Simulation summary

[DFT (PBEsol)] Nb2VAu9 (space group P-3m1) (remark: doubtful: two programs disagree under PBEsol; another spin order may be lower): total magnetic moment per formula unit = 7.35 μB
[r2SCAN+rVV10] Lu3Si4 (space group Cmcm): total magnetic moment per formula unit = 0.00 μB